First-principles data

- Co2SiZn in Fm-3m, cubic: r²SCAN shear modulus μ 100 GPa, Young's modulus (Y) 260 GPa
- Li4MgRh6Sb6 in Im-3m, cubic: a learned potential, at 300 K with vibrations, on a structure that the potential relaxed and DFT didn't mean atomic volume at room temperature from a machine-learned force field with lattice vibrations 18.58 A^3/atom
- lithium nitridoferrate(II) in Immm, orthorhombic: r²SCAN formation energy -0.35 eV atom⁻¹
- B4GaTa3 in Pmmm, orthorhombic: r²SCAN total magnetic moment per atom 0.00 μB per atom
- Co2F3O in P21, monoclinic: r²SCAN+U mass density 4.79 g/cc, E_compound − E_competing phases 58 meV per atom
- Ge2Se2SnTe in P3m1, trigonal, substitutional In impurity at the Sn site (In_Sn), 1 in 4: WC (remark: doubtful: it includes the strain energy of another functional's geometry) substitution energy E_sub 0.14 eV
- HfTaTc in I4mm, tetragonal: PBEsol with the coupling to phonons electronic specific heat coefficient γ 5.78 mJ/(mol K²)
- LiPbPO4 in Cc: GGA-PBEsol formation energy -2.13 eV atom⁻¹
- Ac2CuO6Tc in P21/c, monoclinic: r²SCAN largest atomic magnetic moment 1.58 μB, Js 0.00 T, ferromagnetic stabilization energy relative to the lowest competing magnetic order -129 meV per magnetic atom
- KGe5As5P2 in P21/c: HSE theoretical electronic band gap 1.49 eV
- Be2Li10O7 in P-1, triclinic: GGA-PBE mass density 2.09 g/cc, cohesive energy of the solid 4.38 eV atom⁻¹
- NZr6 in P-31m, trigonal: PBEsol with the coupling to phonons electronic specific heat coefficient γ 35.12 mJ/(mol K²)
- Cs2H6RuTe in P-3m1, trigonal: r²SCAN total magnetic moment per atom 0.00 μB per atom
- (010) Mg3Pb2Se6Sn surface in C2/m, monoclinic, 12.4 Å film: GGA-PBE conduction band minimum below the vacuum level 3.51 eV
- cristobalite-type BPO4 in I-4, +3% biaxial strain in the (100) plane: r²SCAN hole effective mass mh* harmonically averaged over directions 3.833 m0, energy difference ΔE with respect to the unstrained lattice 11.14 meV per atom, mean in-plane stress (negative in compression) 6.149 GPa
- KDA (monopotassium arsenate) in I-42d, tetragonal: an optimally tuned hybrid with spin-orbit coupling theoretical electronic band gap 8.29 eV